{"compound": "Sc5HfAl2", "space_group": "Pbam, No. 55", "method": "DFT-r2SCAN", "mean atomic volume [Å^3/atom]": 22}